First-principles data

Formula	Space group	Theory	Unit cell volume [Å³]	Number of formula units Z
orthorhombic CaFe6Ga6	Immm	r2SCAN	374.7	2
Sr4ZnO5	Pmn21	r2SCAN	1287	8